Crystal  Symmetry  Method  Result
tetragonal CrNi$_2$  I4/mmm  r²SCAN  avg. spin mag. moment per Cr (own + induced) 3.67 Bohr magnetons
cubic ordered Sr$_{0.5}$Ca$_{0.5}$Ni$_2$  F-43m  r²SCAN  avg. spin mag. moment per Ni (own + induced) 0.16 Bohr magnetons
orthorhombic SrMnO(BO$_3$)  Pnma  r2SCAN+U  avg. spin mag. moment per Mn (own + induced) 4 Bohr magnetons
cubic CaAg$_3$Fe$_4$O$_{12}$  Im-3  r²SCAN  avg. spin mag. moment per Fe (own + induced) 4.46 Bohr magnetons
TbCu3Fe4O12  Im-3  r²SCAN  avg. spin mag. moment per Fe (own + induced) 4.64 Bohr magnetons
rhombohedral BaEu$_2$V$_2$O$_8$  R-3m  r2SCAN+U  avg. spin mag. moment per Eu (own + induced) 6.99 Bohr magnetons
triclinic CsHg$_2$VBr$_8$  P-1  r2SCAN+rVV10  avg. spin mag. moment per V (own + induced) 2 Bohr magnetons
tetragonal CrSnMoO$_6$  P4$_2$nm  r2SCAN+U  avg. spin mag. moment per Cr (own + induced) 3 Bohr magnetons; avg. spin mag. moment per Mo (own + induced) 1 Bohr magnetons
NiSbBO5  C2/c  r2SCAN+U  avg. spin mag. moment per Ni (own + induced) 2 Bohr magnetons
Ta2MnSi3  P63/mmc  r²SCAN  avg. spin mag. moment per Mn (own + induced) 1.04 Bohr magnetons
monoclinic CuMn$_3$Cl$_8$  C2/m  r2SCAN+U+rVV10  avg. spin mag. moment per Cu (own + induced) 1 Bohr magnetons
Co2FeSnO6  R3  r²SCAN  avg. spin mag. moment per Fe (own + induced) 4.88 Bohr magnetons
GdRuO3  Pnma  r²SCAN  avg. spin mag. moment per Gd (own + induced) 7 Bohr magnetons; avg. spin mag. moment per Ru (own + induced) 1 Bohr magnetons
rhombohedral Pb$_4$FeSb$_3$O$_{13}$  R3m  r2SCAN+U  avg. spin mag. moment per Fe (own + induced) 5 Bohr magnetons
tetragonal Rh$_2$Pt$_9$Cu  P4/mmm  r²SCAN  avg. spin mag. moment per Rh (own + induced) 1.43 Bohr magnetons
orthorhombic RhGeO$_4$  Cmmm  r²SCAN  avg. spin mag. moment per Rh (own + induced) 0.86 Bohr magnetons